Calculated properties

crystal  symmetry  method  remark  bulk modulus B [GPa]
Ba2TiGe2O8  P4bm, #100  r2SCAN meta-GGA  -  72.7
Sc4CoAg  F-43m  r2SCAN meta-GGA  -  78.9
AgSn2(PO4)3  R-3c, #167  r2SCAN meta-GGA  -  138
Ti3Zn2  I4/mmm, #139  r2SCAN meta-GGA  -  114
Sc2(HPO3)3  P63/m  r2SCAN meta-GGA  -  16.4
ErVO3  Pnma  r²SCAN+U  4f levels left out; 4f moments left out  206
Sr6Y2Ga4O15  C2, #5  r2SCAN meta-GGA  -  92.8
C-type InP3O9  -  r2SCAN meta-GGA  -  49.9
Ba5SiO4Cl6  C2/c  r2SCAN meta-GGA  -  35.6
C8H24Cl4N2Pb  Cmc21, #36  r²SCAN+rVV10  -  12.0
Ba3P2O  Pbam, #55  r²SCAN+rVV10  -  42.4